DFT results

Formula  Symmetry  Case  Method  Remark  Result
SrTiCu  P4/nmm  -  r²SCAN  -  crystallographic density Dx 3.92 g/cm3; energy relative to competing phases 27 meV/atom; cohesive energy (E_coh) 3.53 eV/atom; N(EF) 0.64 per eV per atom
monoclinic KNaSnS₂  C2/m, no. 12  -  r2SCAN+rVV10  -  volume per atom 28 A^3/atom
TiO₂-II  Pbcn, no. 60  H at an interstitial site, in the growth that favours it most  r2SCAN with HSE06 band edges  further charges may be stable  formation energy (charge +1, Fermi level at VBM) -2.27 eV; formation energy (charge 0, Fermi level at VBM) 1.49 eV; formation energy (charge -1, Fermi level at VBM) 6.54 eV
CdIn4I6  P4/mnc  -  r2SCAN+rVV10  -  electron density-of-states effective mass 0.32 m_0; conduction band effective density of states Nc at room temperature 4.5e+18 cm^-3; E_CB2 − E_CB1 0.26 eV; hole effective mass 0.64 m_0; density of states effective mass of holes 1.4 m_0; Nv at room temperature 4.3e+19 cm^-3
MgAl2S4 on ZrNCl  -  -  r2SCAN+rVV10  -  interfacial binding energy (Eb) 12.50 meV/Å²; vertical distance between the layers 3.436 Å; interface dipole (ID) 0.021 eV
rhombohedral SrNiCuIn  R3m, no. 160  -  r²SCAN  -  average QTAIM atomic volume of Sr 21.7 Å^3; average QTAIM atomic volume of Ni 20.7 Å^3; average QTAIM atomic volume of Cu 20.4 Å^3; average QTAIM atomic volume of In 26.9 Å^3
tetragonal Ti₃Co₂Cu  P4/mmm, no. 123  -  r²SCAN  -  rigidity modulus 73.9 GPa; modulus of elasticity in tension 191 GPa; ν 0.29; crystallographic density Dx 6.56 g/cm3; bulk modulus under hydrostatic loading 150 GPa; universal elastic anisotropy (AU) 0.24
UOI3  C2/m  -  r2SCAN+rVV10  -  electric field gradient Vzz at O 0.64 ×10²¹ V/m²; oxygen electric field gradient (EFG) asymmetry parameter 0.92; O quadrupolar coupling constant CQ (absolute value) 0.396 MHz; max. NQR freq. (O) 0.106 MHz
triclinic C₇H₈BrCuNO  P1̄, no. 2  -  r2SCAN+rVV10  -  magnetization M 0.0 Bohr magnetons per atom
tetragonal Li₂LaGaO₄  I4̄2m, no. 121  -  r²SCAN  -  calculated lowest direct bandgap 4.991 eV
orthorhombic Ta₃NbNi₁₂  Immm, no. 71  -  MACE-MPA-0 (machine-learned potential)  -  speed of sound (shear waves, polycrystal) 2.998 km/s; θD from elastic constants 429.9 K
tetragonal AuGaSe₂  P4₂/m, no. 84  -  MACE-MPA-0+D3(BJ) (machine-learned potential)  -  volume per atom 29 A^3/atom
monolayer HfSe2 on PtTe  -  -  r2SCAN+rVV10  -  unrelaxed work of adhesion 0.293 J m⁻²; vertical distance between the monolayer and the surface 3.45 Å; contact work function 4.742 eV; vacuum-level shift ΔE_vac upon sheet adsorption 0.274 eV
ScOsO4  I41md  -  HSE06  -  maximum local moment m_max 1.28 μ_B; magnetisation μ0M 0.00 T; energy of the lowest non-ferromagnetic order relative to the ferromagnetic state -142 meV per magnetic atom
YAsS  Pnma  holes  HSE06+SOC  -  S at carrier concentration 1e+18 cm⁻³ and T = 600 K -64 μV/K; S at carrier concentration 1e+19 cm⁻³ and T = 600 K 17 μV/K; S at carrier concentration 1e+20 cm⁻³ and T = 600 K 48 μV/K
monoclinic Hf₂Rh₃Zn₂  C2/m, no. 12  -  r²SCAN  -  bare Drude plasma energy 4.00 eV; minimum Drude plasma frequency over polarization directions 3.88 eV; lowest plasmon energy ħω_pl 13.20 eV; percentage of solar radiation absorbed by an opaque slab 48 %; visible light transmittance of a 10 nm film 26 %; bandwidth of hyperbolic dispersion 0.00 eV